First-principles data

compound & space group & theory & result \\
\hline
tetragonal rubidium indium bromide (RbIn₄Br₅) & I4/m & r2SCAN+rVV10 shifted to the HSE06 gap & computed absorption edge offset above Eg 0.01 eV; energy at which direct absorption first reaches 10 per micrometre 3.02 eV; direct absorption coefficient at 589 nm 0.00 per μm; ideal solar cell efficiency for a 0.5 μm thick absorber with direct absorption only 17.0 % \\
Pd4Zn3Al & I4/mmm & r²SCAN & ρ 9.63 g/cc \\